DFT results

We ran r2SCAN on ordered Mg0.5Hg0.5S (Pna21) and found that its energy above hull (E_hull) is 35 meV/atom, its cohesive energy is 2.94 eV atom⁻¹, its mass density is 4.95 g/cm³ and its formation enthalpy with spin-orbit coupling is -0.931 eV atom⁻¹.
We ran r²SCAN+rVV10 on Ag2GeTe3 (Cmc21) (T = 300 K) and found that its median mean free path Λ of thermal energy carriers is 10 nm, its median phonon group velocity (heat-carrying modes) is 1.3 km/s and its median relaxation time of heat-carrying phonons is 6.6 ps.
We ran r²SCAN shifted to the HSE06 gap on La2NH3 (C2/m) and found that its calculated absorption edge offset above Eg is 0.27 eV, its photon energy hν at the 10 per micron onset of direct absorption is 2.91 eV, its α_direct at λ = 589 nm is 0.00 per μm and its η_max of an ideal 0.5 μm thick solar cell (direct transitions only) is 8.0 %.
We ran HSE06 on BaLaCuTe3 (Pnma) and found that its calculated electronic band gap is 1.37 eV.
When Ba6Sn2P (P21/c) is calculated with r2SCAN, the elastic stiffness constant C46 is 0.7 GPa.
When rubidium closo-dodecaborate (Fm-3) (T = 300 K) is calculated with r2SCAN, the frequency below which phonons contribute 50% of κL in 100 nm grains is 40 1/cm and the frequency below which phonons contribute 90% of κL in 100 nm grains is 75 1/cm.
When ScHf4TaGe4 (P4/m) is calculated with r2SCAN, the Drude plasma energy ħΩ_p is 2.93 eV, the root mean square (RMS) electron velocity on the Fermi surface is 3.28 ×10⁵ m/s, the ρλ is 20.1 ×10⁻¹⁶ Ω m², the smallest principal plasma frequency is 2.89 eV, the ħω_p (max) is 3.01 eV and the ρ0λ along the best axis is 20.0 ×10⁻¹⁶ Ω m².
We ran r²SCAN+rVV10 with HSE06 band edges on the Y2S3(10-1) (P21/m)/Rb2S3(110) (Cmc21) interface and found that its valence band offset of Y2S3 with respect to Rb2S3 is -0.466 eV and its conduction band offset of Y2S3 with respect to Rb2S3 is -0.519 eV.
We ran HSE06 on a (011)-oriented surface of BaAu2GeSe4 (I222) (top layer a half-occupied layer of Ba, then Se, from the bulk band edges) and found that its surface IP is 3.82 eV.
We ran HSE06 + spin-orbit coupling on holes in MgP2 (P43212) and found that its thermopower at 900 K for a doping level of 1e+18 cm⁻³ is 777 μV K⁻¹, its thermopower at 900 K for a doping level of 1e+19 cm⁻³ is 578 μV K⁻¹, its thermopower at 900 K for a doping level of 1e+20 cm⁻³ is 380 μV K⁻¹ and its thermopower at 900 K for a doping level of 1e+21 cm⁻³ is 186 μV K⁻¹.
We ran r²SCAN+rVV10 on LiPbPuBr6 (P-31c) and found that its energy above hull (E_hull) is 37 meV/atom, its cohesive energy is 3.49 eV atom⁻¹, its mass density is 5.44 g/cm³ and its formation enthalpy with spin-orbit coupling is -1.515 eV atom⁻¹.
We ran r²SCAN+rVV10 on a LaTe(100) (Fm-3m)/GeTe(100) (Fm-3m) stack and found that its smallest cross-interface atomic separation is 3.12 Å and its interface dipole (ID) is -1.27 eV.
When Pm-3m CuAu3(100) on Pnma TiSi(110) is calculated with r²SCAN+rVV10, the W_sep is 2.88 J/m2, the smallest cross-interface atomic separation is 2.31 Å and the contact potential difference Φ(CuAu3) − Φ(TiSi) is 0.896 eV.
When Ti3V5O16 (Cm) is calculated with r²SCAN+U (remark: has imaginary modes; without LO-TO splitting), the maximum zone-center phonon frequency (no LO-TO splitting) is 724 1/cm.
When Fe7Co8Te2 (P4mm) is calculated with r2SCAN, the mass density is 8.02 g/cm³, the decomposition energy ΔEd (compound minus competing phases) is 87 meV/atom, the cohesive energy is 4.54 eV atom⁻¹ and the DOS at the Fermi level is 0.39 per eV per atom.
When a (101)-oriented surface of lanthanum(III) sulfide (Pnma) (top layer La (out of LaS), then S (out of LaS) and S, from the bulk band edges) is calculated with r²SCAN+rVV10, the surface IP is 4.76 eV.
When La8MgCu2 (C2/m) is calculated with r2SCAN, the ε2 at 3 eV excluding the intraband (Drude) term is 8.4 and the ε2 at 5 eV excluding the intraband (Drude) term is 3.8.
When Mg4Au2In (R-3m) is calculated with HSEsol (remark: doubtful: the k-mesh, or the interpolation on it, may be too coarse), the density of states within about 0.2 eV of the Fermi energy is 0.326 states/eV per atom.
When C18H14O2 (P-1) is calculated with r²SCAN+rVV10 shifted to the HSE06 gap, the 589 nm refractive index along an indicatrix axis inclined at 49° to a is 1.67, the real part of the refractive index at 589 nm with the electric field 32° off the b axis is 2.08 and the refractive index (589 nm, 39° from c) is 2.29.
We ran r²SCAN+rVV10 on I4/mmm NbPd3(001) on Fm-3m TaC(100) and found that its W_sep is 3.45 J/m2, its smallest cross-interface atomic separation is 2.09 Å and its contact potential difference Φ(NbPd3) − Φ(TaC) is 1.22 eV.
When Ac2NpPuN6 (P21/c) is calculated with r2SCAN, the electron eff. mass (11° off the (100) normal) is 2.2 mₑ, the electron m* (∥ b) is 4.0 mₑ and the electron mass 11° off the c-axis is 7.2 mₑ.
We ran r2SCAN on CaMgSn (P21/m) and found that its elastic stiffness constant C44 is 37.6 GPa, its elastic stiffness constant C55 is 35.1 GPa, its elastic stiffness constant C66 is 38.2 GPa, its elastic stiffness constant C15 is -1.4 GPa, its elastic stiffness constant C25 is 0.7 GPa and its elastic stiffness constant C35 is 0.2 GPa.
When the (010) surface of Ba3In2Bi4 (C2/m) (9.8 Å film) is calculated with PBEsol, the calculated electronic band gap is 0.00 eV.
We ran r2SCAN on Cd3GaCr8AsS15 (Pm) and found that its largest atom-resolved magnetic moment is 2.82 Bohr magnetons, its spontaneous magnetization is 0.52 T and its energy of the lowest non-ferromagnetic order relative to the ferromagnetic state is 4.8 meV per magnetic atom.
We ran r2SCAN on LaPt2Al (P63/mmc) and found that its volume per atom is 20.8 Å³/atom.
When Ba2MgAu7 (P-4m2) is calculated with r2SCAN, the ε2 at 3 eV excluding the intraband (Drude) term is 7.2 and the ε2 at 5 eV excluding the intraband (Drude) term is 5.4.
When GeV3O9 (Cc) is calculated with HSE06, the optical dielectric constant is 4.14, the index of refraction (n) is 2.04, the optical anisotropy Δn is 0.073, the optical reflectivity at photon energies below Eg is 0.116 and the clamped-ion polarisability is 23.1 Å³ per formula unit.
We ran HSE06 on Na2Cr3NbSe8 (P2/m) and found that its calculated smallest direct gap is 0.65 eV.
We ran HSE06 + spin-orbit coupling on free carriers (electrons) in Mg2Ge2As3P (C2) and found that its thermopower at 300 K for a doping level of 1e+18 cm⁻³ is -292 μV K⁻¹, its thermopower at 300 K for a doping level of 1e+19 cm⁻³ is -184 μV K⁻¹, its thermopower at 300 K for a doping level of 1e+20 cm⁻³ is -145 μV K⁻¹ and its thermopower at 300 K for a doping level of 1e+21 cm⁻³ is -61 μV K⁻¹.
We ran r²SCAN+rVV10 on C4H10CdN6OS2 (P2/c) and found that its VB1–VB2 splitting is 0.00 eV.
We ran PBEsol on the (110) surface of Ta2NbWC4 (P4mm) (4.4 Å film) and found that its surface formation energy is 1.77 J/m2.
When the (100) surface of Zn4P6N12Se (I-43m) (ending in half a plane of P over 2 Zn) is calculated with r2SCAN, the surface formation energy is 2.11 J/m2.